DFT results

According to r²SCAN with HSE06 band edges, Al(Ge) in Sr3GeO5 (P4/ncc) (remark: further charges may be stable) has a trap level Et − Ev (0/1-) of 1.08 eV and a trap depth Ec − Et (0/1-) of 3.54 eV.
According to HSE06, V(Mg) in orthorhombic magnesium germanium nitride has a trap level Et − Ev (1-/2-) of 1.83 eV and a trap depth Ec − Et (1-/2-) of 2.31 eV.
According to HSE06, La(Ca) in Ca2TiSnSi2O10 (P-1) (remark: further charges may be stable) has a trap level Et − Ev (1+/0) of 3.99 eV and a trap depth Ec − Et (1+/0) of 1.05 eV.
At the r²SCAN+rVV10 with HSE06 band edges level, F(Te) in ordered Hg0.25Cd0.75Te (I-42m) shows a trap level Et − Ev (1+/1-) of 0.75 eV and a trap depth Ec − Et (1+/1-) of 0.40 eV.